With DFT (PBE), we obtain for Mo2Nb3CN4 (Amm2) a unit cell volume of 213.3 Å³ and a number of formula units Z of 2.
With r2SCAN+SOC, we obtain for AlIn3Sb4 (Pmm2) a unit cell volume of 268.9 Å³, a number of formula units Z of 1 and a volume per atom of 33.61 Å³.